Calculated properties

We ran r2SCAN with HSE06 band edges on N on In's site in In3GaN4 (Cm) (site 2a at 0 0 0, in equilibrium with the phases into which the crystal would decompose) (remark: further charges may be stable) and found that its E_form (EF at midgap) is 4.75 eV.